Q: What does r2SCAN + spin-orbit coupling give for electrons in monoclinic RhAsS₄ [No. 12] (remark: The undoped crystal's own electrons and holes change the coefficient by 10 μV/K or more up to 10¹⁹ per cm³ at 900 K, and the second set's often at heavier doping and lower temperature too. Those values hang on the gap, and on giving electrons and holes the same relaxation time. r2SCAN usually makes a gap too narrow. HSE06 gives these bands a gap of 1.41 eV)?
A: The peak relaxation-time-normalized power factor at 300 K with S at least 100 μV K⁻¹ in absolute value is 5.0 ×10¹⁰ W/(m K² s).

Task: estimate the r2SCAN+rVV10 result for cubic AgTe₃(110) [No. 229] (top layer 2 Te, then AgTe).
Answer: workfunction 4.99 eV

Task: estimate the r2SCAN+rVV10 result for PdTe5 [P2/m].
Answer: rigidity modulus 20.6 GPa, E 53.1 GPa, Poisson's ratio (μ) 0.29, crystal density 7.19 g cm⁻³, incompressibility K 38.3 GPa and universal anisotropy index A^U 1.6

Q: What does r2SCAN meta-GGA give for α-cristobalite GaPO₄ (300 K)?
A: The 3rd-order/2nd-order force ratio in percent for thermal displacements with classical statistics is 13.

Q: What does r2SCAN meta-GGA give for monoclinic InAu₂Sb [No. 6]?
A: The lowest zone-center optical phonon frequency (negative if imaginary) is 29.82 cm-1.

Q: What does r2SCAN+rVV10 give for CsNaCeBr6 [P-31c]?
A: The electric field gradient V_zz at Cs is -2.28 ×10²¹ V/m², the (V_xx − V_yy)/V_zz at the Cs site is 0.00, the modulus of the cesium nuclear quadrupole coupling e²Qq/h is 0.189 MHz, the frequency of the uppermost Cs NQR line is 0.041 MHz, the electric field gradient V_zz at Na is 0.021 ×10²¹ V/m² and the (V_xx − V_yy)/V_zz at the Na site is 0.00.

Q: What does r2SCAN+rVV10 give for monoclinic Tl₂InPaS₄ [No. 10]?
A: The nearest-neighbour bond length d(Pa–S) is 2.56 Å, the nearest-neighbour bond length d(In–S) is 2.99 Å and the nearest-neighbour bond length d(Tl–S) is 3.11 Å.

Task: estimate the r2SCAN+D3(BJ) result for rhombohedral Sc₂S₃ [No. 148] (P = 1.5 GPa).
Answer: lowest zone-center optical phonon frequency (negative if imaginary) 131.7 cm-1, mean high-frequency relative permittivity 7.172, zero-frequency electronic refractive index (directional average) 2.678 and extraordinary minus ordinary refractive index -0.118

Q: What does r2SCAN+rVV10 give for trigonal Cr₂Se₃S [No. 156]?
A: The hole effective mass in the ab plane is 2.0 m_0 and the c-axis hole effective mass is 8.8 m_0.

Q: What does DFT (PBEsol) give for Cr₂AlB₂ MAB phase(100) (film thickness 5.8 Å)?
A: The theoretical energy band gap is 0.00 eV.

Q: What does r2SCAN+rVV10 shifted to the HSE06 gap give for monoclinic K₂CeTbTe₄ [No. 10]?
A: The n(0) is 2.36, the clamped-ion dielectric permittivity ε(∞) is 5.56, the real refractive index (589 nm) is 2.54, the optical birefringence (λ → ∞) is 0.149, the birefringence value (Δn) at λ = 589 nm is 0.224 and the threshold energy for direct absorption of 1 per micrometer is 3.05 eV.

Q: What does r2SCAN meta-GGA give for monoclinic Na₂NpMoO₆ [No. 14]?
A: The magnitude of the Np spin magnetic moment with spin-orbit coupling is 2.26 μ_B.

Q: What does r2SCAN+U give for BaTi11O20 [P-1]?
A: The bulk modulus is 157 GPa.

Task: estimate the r2SCAN meta-GGA result for Ba2PdSn3 [Fmmm].
Answer: elastic constant C44 18.4 GPa, elastic constant C55 24.3 GPa and elastic constant C66 19.3 GPa

Q: What does r2SCAN meta-GGA give for hexagonal LaInAl [No. 187]?
A: The 5d-projected local density of states at the Fermi level per eV per lanthanum atom is 0.94, the 4f-projected local density of states at the Fermi level per eV per lanthanum atom is 0.057, the 5s-projected local density of states at the Fermi level per eV per indium atom is 0.011, the 5p-projected local density of states at the Fermi level per eV per indium atom is 0.20 and the 3p-projected local density of states at the Fermi level per eV per aluminum atom is 0.23.

Task: estimate the HSE06+D3 result for Kr [Pm-3n].
Answer: theoretical direct band gap 8.448 eV
When Kr (solid, Fm-3m) is measured, the band gap is 11.7 eV (from Wannier series limit, n=2 and 3 lines, optical exciton series).

Task: estimate the r2SCAN meta-GGA result for CuUO4 [P21/c] (at 600 K).
Answer: cutoff frequency for 50% of the phonon heat transport in 100 nm grains 67 cm-1 and cutoff frequency for 90% of the phonon heat transport in 100 nm grains 253 cm-1

Q: What does r2SCAN with HSE06's shift give for Se₅₇Te₂₃As₂₀ glass (remark: a learned potential made the glass)?
A: The optical constant n at 1550 nm is 3.421.

Task: estimate the r2SCAN meta-GGA result for Ba2Cu3ZnGe4 [P-4m2].
Answer: bare intraband plasma frequency ħω_p 4.78 eV, lowest principal unscreened plasma frequency 3.12 eV, energy of the lowest-lying plasmon 12.38 eV, −Re(ε)/Im(ε) at a wavelength of 633 nm 0.32, opaque-surface solar absorptance α_sol 42 % and visible light transmission (VLT) through a 10 nm film 45 %

Task: estimate the r2SCAN+rVV10 result for InIBr [C2].
Answer: conduction-band density-of-states effective mass 5.8 m_0, effective conduction band density of states (300 K) 3.5e+20 per cm³, ΔE to next CB 0.92 eV, effective mass of holes 0.97 m_0, m_h* (DOS) 1.0 m_0 and effective density of states at the valence band edge at 300 K 2.6e+19 per cm³

Task: estimate the r2SCAN meta-GGA result for Ba2SrY2Cu2PtO10 [C2/m].
Answer: rigidity modulus 53.4 GPa, E 139 GPa, Poisson's ratio (μ) 0.30, crystal density 6.73 g cm⁻³, incompressibility K 111 GPa and universal anisotropy index A^U 0.69

Q: What does r2SCAN+rVV10 give for monoclinic CaPu₂Br₆ [No. 12]?
A: The electron effective mass m* is 0.65 m_0.

Q: What does r2SCAN meta-GGA give for CaAu3In3 [Pmmn]?
A: The ε_2 at 3 eV excluding the intraband (Drude) term is 10 and the ε_2 at 5 eV excluding the intraband (Drude) term is 3.9.

Q: What does r2SCAN meta-GGA give for rhombohedral HgVF₆ [No. 148]?
A: The energy above the convex hull is 2 meV atom⁻¹, the cohesive energy of the solid is 3.86 eV atom⁻¹, the crystal density is 5.43 g cm⁻³ and the SOC-corrected formation energy is -2.549 eV atom⁻¹.

Q: What does r2SCAN meta-GGA give for tetragonal MgCu₄Zn₃ [No. 123]?
A: The absorption cross section per unit volume of a small sphere in water from 400 to 700 nm is 24 μm²/μm³ and the absorption cross section per unit volume of a small sphere in water from 700 to 1350 nm is 0.62 μm²/μm³.

Q: What does r2SCAN shifted to the HSE06 gap give for tetragonal Sr₂Zn₃As₂O₂ [No. 139]?
A: The n(E ⊥ c) at 589 nm is 3.12 and the refractive index n in the crystallographic c direction at λ = 589 nm is 3.14.

Q: What does r2SCAN meta-GGA give for cubic CuS₂ [No. 205]?
A: The plasma frequency ω_p is 4.38 eV, the √⟨v_F²⟩ is 4.94 ×10⁵ m/s and the ρ_0λ product is 12.9 ×10⁻¹⁶ Ω m².

Q: What does vdW-DF give for tetragonal Sc₃B₂N₅ [No. 119]?
A: The theoretical direct band gap is 0.889 eV.

Task: estimate the r2SCAN+rVV10 result for tetragonal Ag₂MnAlTe₄ [No. 82].
Answer: square root of the c-axis mean-square displacement (MSD) of Ag at 298 K 0.182 Å, rms vibrational amplitude of silver in a direction perpendicular to c at 298 K 0.176 Å, square root of the c-axis mean-square displacement (MSD) of Mn at 298 K 0.146 Å, rms vibrational amplitude of manganese in a direction perpendicular to c at 298 K 0.152 Å, square root of the c-axis mean-square displacement (MSD) of Al at 298 K 0.145 Å and rms vibrational amplitude of aluminum in a direction perpendicular to c at 298 K 0.144 Å

Task: estimate the r2SCAN+U and PBEsol+U result for Sr3Cr2TiO9 [C2].
Answer: largest longitudinal piezoelectric stress constant 0.27 C m⁻², largest longitudinal piezoelectric modulus d 1.1 pC/N, largest piezoelectric shear constant d 2.4 pC/N, unsigned hydrostatic piezo coefficient d_h 0.3 pC/N, maximum longitudinal piezoelectric voltage coefficient 1.8 mV m/N and (k_t²)_max 0.0 %

Q: What does r2SCAN meta-GGA give for orthorhombic Sr₂CuO₃ [No. 71]?
A: The elastic constant C44 is 78.8 GPa, the elastic constant C55 is 45.5 GPa and the elastic constant C66 is 51.6 GPa.

Task: estimate the r2SCAN+rVV10 result for orthorhombic PbBi₇O₈Cl₈(001) [No. 25].
Answer: specific surface energy 0.20 J m⁻²